Simulation summary

At the DFT (r2SCAN) level, tetragonal Cs3Hg2F7 [#139] shows a volume of the unit cell (24 atoms) of 504.2 Å³.
According to DFT (r2SCAN), monoclinic Nd5Ge3C [#12] has a volume of the unit cell of 932.8 Å³, a number of atoms in the cell of 36 and a volume per atom of 25.91 Å³.